First-principles data

DFT (PBE) run on CeRh (Cmcm, orthorhombic) finished: magnetic moment = 0.00 Bohr magnetons per atom
r²SCAN+rVV10 run on F3O3PPb2 (Cc, monoclinic) finished: magnetic moment = 0.00 Bohr magnetons per atom